| compound | space group | theory | remark | result |
|---|---|---|---|---|
| Ba3BeN2Se | P4/mmm, tetragonal | hybrid DFT (HSE06) | - | unit cell volume 178.5 Å³; number of formula units Z 1 |
| intermetallic MgScZr2 | P4mm, tetragonal | PET-MAD-S 1.6 (machine-learned potential) | - | unit-cell volume 94.37 Å³; number of formula units Z 1 |
| ZnGe2O5 | C2/c | DFT (r2SCAN) | - | conventional cell volume (Z = 4) 362.8 Å³; volume per atom 11.34 Å³ |
| Ta2Ga2C (tantalum gallium carbide) | P6_3/mmc, hexagonal | DFT (r2SCAN) | - | unit cell volume (10 atoms) 153.7 Å³ |
| Ti6NbMoCo4 | I4/mmm | AM05 | - | unit cell volume (Z = 2) 330.8 Å³ |
| BaSrCu4O6 (barium strontium copper oxide) | C2/m, monoclinic | DFT (PBEsol) | - | cell volume V 332.5 Å³; number of atoms in the cell 24 |
| PaMn2 | Fd-3m | DFT (r2SCAN) | - | volume of the unit cell (24 atoms) 394.8 Å³ |
| Li2Ba5W2TeO15 | P63mc | r2SCAN+U | - | unit cell volume 690.0 Å³; number of atoms in the cell 50 |
| Fe2AlO6 (iron aluminum oxide) | P321, trigonal | DFT (r2SCAN) | - | conventional cell volume (Z = 3) 239.8 Å³; volume per atom 8.880 Å³ |
| NbPtS4 (niobium platinum sulfide) | P2/m, monoclinic | GFN1-xTB (tight binding) | - | unit cell volume (6 atoms) 97.78 Å³ |
| β-HfNBr | - | DFT (LDA) | - | volume of the conventional unit cell (hexagonal axes, Z = 6) 316.0 Å³ |
| Y5ScWO12 | P1 | hybrid DFT (HSE06) | - | unit cell volume 249.3 Å³; number of formula units Z 1; volume per atom 13.12 Å³ |
| ReF6 (rhenium fluoride) | R-3, rhombohedral | HSE06+D3(BJ) | - | unit cell volume (hexagonal axes, 21 atoms) 321.0 Å³; volume per atom 15.28 Å³ |
| intermetallic Mo2Co5NiAl4 | I4/mmm, tetragonal | DFT (PBEsol) | - | unit cell volume (Z = 2) 281.1 Å³ |
| intermetallic Ti4Mn | I4/m, tetragonal | hybrid DFT (HSE06) | - | unit cell volume 155.9 Å³; number of formula units Z 2 |
| CdAt2 | P-3m1, trigonal | rev-vdW-DF2 | - | cell volume 116.3 Å³; number of formula units Z 1 |
| Ba2MgO2I2 | I4/mmm, tetragonal | LAK | - | unit cell volume 380.3 Å³; number of atoms in the cell 14; volume per atom 27.16 Å³ |
| FeCoO4 (iron cobalt oxide) | Imm2, orthorhombic | DFT (r2SCAN) | doubtful | unit cell volume 207.0 Å³; number of atoms in the cell 24 |
| C14H14F2N2NiO10S2 | P-1 | r2SCAN+rVV10 | - | volume of the conventional unit cell 431.6 Å³; number of atoms in the cell 45 |
| YbSe2 (ytterbium selenide) | I4/mcm, tetragonal | DFT (r2SCAN) | - | volume of the unit cell 280.8 Å³; number of atoms in the cell 12 |
| intermetallic Mg3RuPd2In3 | P-62m, hexagonal | DFT (PBEsol) | - | unit cell volume 163.8 Å³; number of formula units Z 1 |
| Pb3BrF5 | Pmn21 | DFT (PBE) | - | volume of the unit cell (18 atoms) 355.5 Å³; volume per atom 19.75 Å³ |
| CaTi2Ir3 | P4/mmm | SCAN+rVV10 | - | conventional cell volume (Z = 1) 96.20 Å³ |
| Mg3ZnS4 (magnesium zinc sulfide) | R3m, rhombohedral | optB88-vdW | - | cell volume V (hexagonal axes, 24 atoms) 529.5 Å³ |